r²SCAN+rVV10 run on monolayer Mo0.5W0.5Te2 stacked on monolayer SnSe2 (remark: unreliable, as it has next to no gap) finished: areal binding energy = 15.3 meV/Å², d_int = 3.66 Å, dipole-induced potential step at the interface = -0.354 eV
r²SCAN+rVV10 run on monolayer In2Se3-oct stacked on monolayer PdS2 finished: areal binding energy = 14.21 meV/Å², d_int = 3.244 Å, dipole-induced potential step at the interface = 0.104 eV